Computed values

According to r2SCAN with HSE06 band edges, α-FeSi2 deposited on 6H-SiC (0001) (remark: this method failed its lab check) has an electron barrier of 0.70 eV and a hole barrier of 2.21 eV.
At the r2SCAN with HSE06 band edges level, TiSi2 deposited on Ga2AsP (001) (remark: this method failed a lab check: a barrier's change between two contacts on one III–V crystal; this method failed a lab check: a barrier's change between two nitrides or other such compounds on Si or Ge) shows an electron barrier of 0.975 eV and a hole barrier of 0.832 eV.